Computed values

Q: What does r²SCAN with HSE06 band edges give for F replacing S in AgGaSiS4 [I-4]?
A: The ZPL (h⁺ capture at q = 0) is 2.10 eV, the Franck–Condon relaxation energy on hole trapping by the 0 charge state is 0.95 eV, the mean phonon energy ħω for hole capture at q = 0 is 28 meV, the lower bound on the Huang–Rhys factor S for hole capture in charge state 0 is 33.5, the ΔE_b (classical, nonradiative hole capture, q = 0) is 0.35 eV and the PL band maximum ħω_max for radiative capture of a VBM hole in charge state 0 is 1.15 eV.

Task: estimate the r²SCAN with HSE06 band edges result for antisite Bi on the Al sublattice in Bi3Al5O12 [Ia-3d] (on the 16a site, fractional coordinates 0, 0, 0) (remark: further charges may be stable).
Answer: zero-phonon line for electron capture in charge state +2 2.92 eV, reorganisation energy λ for electron capture by a centre of charge +2 1.33 eV, mean energy of the phonons coupled to electron capture by a center of charge +2 82 meV and lower limit of the Huang-Rhys parameter for electron capture at q = +2 16.1

Task: estimate the r²SCAN with HSE06 band edges result for F replacing O in Bi3(TeO6)(BO3) [P63] (6c site (0.21, 0.75, 0.34)).
Answer: ZPL (h⁺ capture at q = -1) 2.19 eV, Franck–Condon relaxation energy on hole trapping by the -1 charge state 1.21 eV, mean phonon energy ħω for hole capture at q = -1 47 meV, lower bound on the Huang–Rhys factor S for hole capture in charge state -1 26.0, ΔE_b (classical, nonradiative hole capture, q = -1) 0.20 eV and PL band maximum ħω_max for radiative capture of a VBM hole in charge state -1 0.98 eV

Task: estimate the r²SCAN with HSE06 band edges result for Mg vacancy in MgZn2S3 [Imm2].
Answer: zero-phonon line for electron capture in charge state -1 2.01 eV, reorganisation energy λ for electron capture by a centre of charge -1 0.52 eV, mean energy of the phonons coupled to electron capture by a center of charge -1 28 meV, lower limit of the Huang-Rhys parameter for electron capture at q = -1 18.4, classical nonradiative multiphonon (NMP) barrier for electron capture in charge state -1 1.08 eV and free-to-bound emission peak (radiative electron capture, initial q = -1) 1.49 eV

Q: What does r²SCAN with HSE06 band edges give for Rb vacancy in RbZr2(PO4)3 [R-3c] (remark: further charges may be stable)?
A: The zero-phonon line for electron capture in charge state 0 is 5.12 eV, the reorganisation energy λ for electron capture by a centre of charge 0 is 1.46 eV, the mean energy of the phonons coupled to electron capture by a center of charge 0 is 77 meV, the lower limit of the Huang-Rhys parameter for electron capture at q = 0 is 19.0, the classical nonradiative multiphonon (NMP) barrier for electron capture in charge state 0 is 2.29 eV and the free-to-bound emission peak (radiative electron capture, initial q = 0) is 3.66 eV.

Q: What does r²SCAN+rVV10 with HSE06 band edges give for H at an interstitial site in bulk Janus 3R-molybdenum sulfoselenide (remark: further charges may be stable)?
A: The ZPL (h⁺ capture at q = 0) is 0.95 eV, the Franck–Condon relaxation energy on hole trapping by the 0 charge state is 0.08 eV, the PL band maximum ħω_max for radiative capture of a VBM hole in charge state 0 is 0.87 eV and the emission linewidth at room temperature for hole capture by the 0 charge state is 0.15 eV.

Q: What does r²SCAN+rVV10 with HSE06 band edges give for O replacing Te in rock-salt lead(II) telluride?
A: The ZPL (h⁺ capture at q = -2) is 0.80 eV, the Franck–Condon relaxation energy on hole trapping by the -2 charge state is 0.39 eV, the mean phonon energy ħω for hole capture at q = -2 is 10 meV, the lower bound on the Huang–Rhys factor S for hole capture in charge state -2 is 37.5, the ΔE_b (classical, nonradiative hole capture, q = -2) is 0.11 eV and the PL band maximum ħω_max for radiative capture of a VBM hole in charge state -2 is 0.41 eV.

Q: What does r²SCAN+rVV10 with HSE06 band edges give for the Hg vacancy in silver tetraiodomercurate(II) [P-42m] (remark: further charges may be stable)?
A: The zero-phonon line for electron capture in charge state -1 is 0.72 eV, the reorganisation energy λ for electron capture by a centre of charge -1 is 0.56 eV, the mean energy of the phonons coupled to electron capture by a center of charge -1 is 11 meV, the lower limit of the Huang-Rhys parameter for electron capture at q = -1 is 50.6 and the classical nonradiative multiphonon (NMP) barrier for electron capture in charge state -1 is 0.01 eV.

Task: estimate the r²SCAN with HSE06 band edges result for the Pt vacancy in rubidium tetracyanoplatinate(II) [Imma].
Answer: ZPL (h⁺ capture at q = 0) 2.18 eV and ΔE_b (classical, nonradiative hole capture, q = 0) 0.00 eV

Q: What does r²SCAN+rVV10 with HSE06 band edges give for the Pt self-interstitial in rubidium hexachloroplatinate(IV) [Fm-3m] (remark: further charges may be stable)?
A: The zero-phonon line for electron capture in charge state +2 is 1.71 eV, the reorganisation energy λ for electron capture by a centre of charge +2 is 0.41 eV, the mean energy of the phonons coupled to electron capture by a center of charge +2 is 36 meV, the lower limit of the Huang-Rhys parameter for electron capture at q = +2 is 11.5, the classical nonradiative multiphonon (NMP) barrier for electron capture in charge state +2 is 1.03 eV and the free-to-bound emission peak (radiative electron capture, initial q = +2) is 1.30 eV.

Task: estimate the r²SCAN+rVV10 with HSE06 band edges result for the As vacancy in In4As3P [Pmm2] (1c site (0.5, 0, 0.25)).
Answer: zero-phonon line for electron capture in charge state +3 0.42 eV, reorganisation energy λ for electron capture by a centre of charge +3 0.45 eV, mean energy of the phonons coupled to electron capture by a center of charge +3 8 meV, lower limit of the Huang-Rhys parameter for electron capture at q = +3 54.2 and classical nonradiative multiphonon (NMP) barrier for electron capture in charge state +3 0.00 eV

Q: What does r²SCAN with HSE06 band edges give for S replacing N in Sr2CrN3 [P-1] (2i site at (0.13, 0.35, 0.74))?
A: The zero-phonon line for electron capture in charge state +1 is 1.06 eV, the reorganisation energy λ for electron capture by a centre of charge +1 is 0.38 eV, the mean energy of the phonons coupled to electron capture by a center of charge +1 is 70 meV, the lower limit of the Huang-Rhys parameter for electron capture at q = +1 is 5.4, the classical nonradiative multiphonon (NMP) barrier for electron capture in charge state +1 is 0.31 eV and the free-to-bound emission peak (radiative electron capture, initial q = +1) is 0.69 eV.

Task: estimate the r²SCAN+rVV10 with HSE06 band edges result for antisite S on the Bi sublattice in Bi2OS2 [P4/nmm] (2c site (0.25, 0.25, 0.63)).
Answer: ZPL (h⁺ capture at q = -1) 0.77 eV, Franck–Condon relaxation energy on hole trapping by the -1 charge state 0.51 eV, mean phonon energy ħω for hole capture at q = -1 22 meV, lower bound on the Huang–Rhys factor S for hole capture in charge state -1 23.8 and ΔE_b (classical, nonradiative hole capture, q = -1) 0.03 eV

Q: What does r²SCAN+rVV10 with HSE06 band edges give for interstitial Te in Ca5MgTe6 [C2/m] (remark: further charges may be stable)?
A: The zero-phonon line for electron capture in charge state +1 is 1.90 eV, the reorganisation energy λ for electron capture by a centre of charge +1 is 0.57 eV, the free-to-bound emission peak (radiative electron capture, initial q = +1) is 1.33 eV and the emission linewidth at room temperature for electron capture by the +1 charge state is 0.41 eV.

Task: estimate the r²SCAN with HSE06 band edges result for H at an interstitial site in Y(SeO3)F [P21/m].
Answer: zero-phonon line for electron capture in charge state +1 2.78 eV and classical nonradiative multiphonon (NMP) barrier for electron capture in charge state +1 0.04 eV

Task: estimate the r²SCAN+rVV10 with HSE06 band edges result for S vacancy in Cs5Nb2S4Cl9 [Immm].
Answer: ZPL (h⁺ capture at q = -1) 2.19 eV, Franck–Condon relaxation energy on hole trapping by the -1 charge state 0.43 eV, mean phonon energy ħω for hole capture at q = -1 36 meV, lower bound on the Huang–Rhys factor S for hole capture in charge state -1 11.9, ΔE_b (classical, nonradiative hole capture, q = -1) 1.78 eV and PL band maximum ħω_max for radiative capture of a VBM hole in charge state -1 1.76 eV

Q: What does r²SCAN with HSE06 band edges give for Cl on O's site in geikielite (MgTiO3) [R-3] (remark: further charges may be stable)?
A: The ZPL (h⁺ capture at q = 0) is 4.05 eV, the Franck–Condon relaxation energy on hole trapping by the 0 charge state is 1.00 eV, the mean phonon energy ħω for hole capture at q = 0 is 70 meV, the lower bound on the Huang–Rhys factor S for hole capture in charge state 0 is 14.2, the ΔE_b (classical, nonradiative hole capture, q = 0) is 2.33 eV and the PL band maximum ħω_max for radiative capture of a VBM hole in charge state 0 is 3.05 eV.

Q: What does r²SCAN+rVV10 with HSE06 band edges give for Fe at an interstitial site in sphalerite zinc telluride?
A: The ZPL (h⁺ capture at q = 0) is 1.70 eV, the Franck–Condon relaxation energy on hole trapping by the 0 charge state is 0.21 eV, the mean phonon energy ħω for hole capture at q = 0 is 19 meV, the lower bound on the Huang–Rhys factor S for hole capture in charge state 0 is 11.0, the ΔE_b (classical, nonradiative hole capture, q = 0) is 2.64 eV and the PL band maximum ħω_max for radiative capture of a VBM hole in charge state 0 is 1.49 eV.

Q: What does r²SCAN with HSE06 band edges give for Rh replacing Si in sinoite (disilicon dinitride oxide)?
A: The zero-phonon line for electron capture in charge state 0 is 3.64 eV, the reorganisation energy λ for electron capture by a centre of charge 0 is 0.91 eV, the mean energy of the phonons coupled to electron capture by a center of charge 0 is 82 meV, the classical nonradiative multiphonon (NMP) barrier for electron capture in charge state 0 is 2.06 eV, the free-to-bound emission peak (radiative electron capture, initial q = 0) is 2.73 eV and the emission linewidth at room temperature for electron capture by the 0 charge state is 0.67 eV.

Task: estimate the r²SCAN+rVV10 with HSE06 band edges result for Se vacancy in Mg3TeSe2 [Cc] (site 4a at 0.39 0.25 0.63) (remark: further charges may be stable).
Answer: ZPL (h⁺ capture at q = +1) 1.63 eV, Franck–Condon relaxation energy on hole trapping by the +1 charge state 1.18 eV, mean phonon energy ħω for hole capture at q = +1 20 meV, lower bound on the Huang–Rhys factor S for hole capture in charge state +1 58.1 and ΔE_b (classical, nonradiative hole capture, q = +1) 0.04 eV

Task: estimate the r²SCAN with HSE06 band edges result for antisite As on the F sublattice in SrZnAsF [P4/nmm].
Answer: zero-phonon line for electron capture in charge state +1 0.93 eV, reorganisation energy λ for electron capture by a centre of charge +1 0.38 eV, mean energy of the phonons coupled to electron capture by a center of charge +1 20 meV, lower limit of the Huang-Rhys parameter for electron capture at q = +1 19.3, classical nonradiative multiphonon (NMP) barrier for electron capture in charge state +1 0.19 eV and free-to-bound emission peak (radiative electron capture, initial q = +1) 0.54 eV

Task: estimate the r²SCAN+rVV10 with HSE06 band edges result for Mn replacing Sc in Sr3ScP3 [P21/c] (remark: further charges may be stable).
Answer: zero-phonon line for electron capture in charge state 0 1.29 eV, reorganisation energy λ for electron capture by a centre of charge 0 0.35 eV, mean energy of the phonons coupled to electron capture by a center of charge 0 29 meV and free-to-bound emission peak (radiative electron capture, initial q = 0) 0.94 eV

Task: estimate the r²SCAN with HSE06 band edges result for antisite La on the Al sublattice in La3BeAlS7 [P63].
Answer: ZPL (h⁺ capture at q = -2) 2.51 eV, Franck–Condon relaxation energy on hole trapping by the -2 charge state 0.46 eV, mean phonon energy ħω for hole capture at q = -2 40 meV, ΔE_b (classical, nonradiative hole capture, q = -2) 2.25 eV, PL band maximum ħω_max for radiative capture of a VBM hole in charge state -2 2.04 eV and emission linewidth at room temperature for hole capture by the -2 charge state 0.40 eV

Q: What does r²SCAN with HSE06 band edges give for C replacing N in cubic trimagnesium dinitride (on the 8a site, fractional coordinates 0, 0, 0)?
A: The ZPL (h⁺ capture at q = -1) is 1.78 eV, the Franck–Condon relaxation energy on hole trapping by the -1 charge state is 0.64 eV, the mean phonon energy ħω for hole capture at q = -1 is 52 meV, the lower bound on the Huang–Rhys factor S for hole capture in charge state -1 is 12.2, the ΔE_b (classical, nonradiative hole capture, q = -1) is 0.51 eV and the PL band maximum ħω_max for radiative capture of a VBM hole in charge state -1 is 1.14 eV.

Task: estimate the r²SCAN+rVV10 with HSE06 band edges result for the H vacancy in C16H14CuIN2S3 [P-1] (2i site at (0.18, 0.92, 0.2)) (remark: further charges may be stable).
Answer: ZPL (h⁺ capture at q = -1) 1.76 eV, Franck–Condon relaxation energy on hole trapping by the -1 charge state 0.43 eV and PL band maximum ħω_max for radiative capture of a VBM hole in charge state -1 1.33 eV

Task: estimate the r²SCAN with HSE06 band edges result for C replacing N in Ga2AlN3 [Imm2] (Wyck. 4d, x/a = 0, y/b = 0.16, z/c = 0.76).
Answer: zero-phonon line for electron capture in charge state 0 2.35 eV, reorganisation energy λ for electron capture by a centre of charge 0 0.56 eV, mean energy of the phonons coupled to electron capture by a center of charge 0 70 meV, lower limit of the Huang-Rhys parameter for electron capture at q = 0 8.0, classical nonradiative multiphonon (NMP) barrier for electron capture in charge state 0 1.41 eV and free-to-bound emission peak (radiative electron capture, initial q = 0) 1.78 eV

Task: estimate the r²SCAN with HSE06 band edges result for the Sr vacancy in double perovskite Sr2MgUO6.
Answer: zero-phonon line for electron capture in charge state +1 2.94 eV, reorganisation energy λ for electron capture by a centre of charge +1 1.13 eV, mean energy of the phonons coupled to electron capture by a center of charge +1 89 meV, lower limit of the Huang-Rhys parameter for electron capture at q = +1 12.7, classical nonradiative multiphonon (NMP) barrier for electron capture in charge state +1 0.73 eV and free-to-bound emission peak (radiative electron capture, initial q = +1) 1.81 eV

Task: estimate the r²SCAN+rVV10 with HSE06 band edges result for Bi vacancy in Ba2MgBi2 [Cmc21] (site 4a at 0 0.44 0.79).
Answer: zero-phonon line for electron capture in charge state +2 0.54 eV, reorganisation energy λ for electron capture by a centre of charge +2 0.20 eV, mean energy of the phonons coupled to electron capture by a center of charge +2 15 meV, lower limit of the Huang-Rhys parameter for electron capture at q = +2 13.8, classical nonradiative multiphonon (NMP) barrier for electron capture in charge state +2 0.14 eV and free-to-bound emission peak (radiative electron capture, initial q = +2) 0.33 eV

Q: What does hybrid DFT (HSE06) give for F replacing S in 2H-molybdenum(IV) sulfide?
A: The zero-phonon line for electron capture in charge state +1 is 0.89 eV, the reorganisation energy λ for electron capture by a centre of charge +1 is 0.35 eV, the mean energy of the phonons coupled to electron capture by a center of charge +1 is 22 meV, the lower limit of the Huang-Rhys parameter for electron capture at q = +1 is 15.9, the classical nonradiative multiphonon (NMP) barrier for electron capture in charge state +1 is 0.21 eV and the free-to-bound emission peak (radiative electron capture, initial q = +1) is 0.54 eV.

Q: What does r²SCAN with HSE06 band edges give for H at an interstitial site in Mg2OSe [Pmmn]?
A: The zero-phonon line for electron capture in charge state 0 is 1.84 eV, the reorganisation energy λ for electron capture by a centre of charge 0 is 1.26 eV, the mean energy of the phonons coupled to electron capture by a center of charge 0 is 34 meV, the lower limit of the Huang-Rhys parameter for electron capture at q = 0 is 36.5 and the classical nonradiative multiphonon (NMP) barrier for electron capture in charge state 0 is 0.07 eV.

Q: What does r²SCAN with HSE06 band edges give for As on Se's site in rock-salt MgSe [Fm-3m] (remark: further charges may be stable)?
A: The zero-phonon line for electron capture in charge state 0 is 1.71 eV, the reorganisation energy λ for electron capture by a centre of charge 0 is 0.53 eV, the mean energy of the phonons coupled to electron capture by a center of charge 0 is 34 meV, the lower limit of the Huang-Rhys parameter for electron capture at q = 0 is 15.8, the classical nonradiative multiphonon (NMP) barrier for electron capture in charge state 0 is 0.64 eV and the free-to-bound emission peak (radiative electron capture, initial q = 0) is 1.17 eV.

Task: estimate the r²SCAN with HSE06 band edges result for the Zn vacancy in HgZnS2 [Pmn21].
Answer: zero-phonon line for electron capture in charge state +2 1.05 eV and classical nonradiative multiphonon (NMP) barrier for electron capture in charge state +2 0.01 eV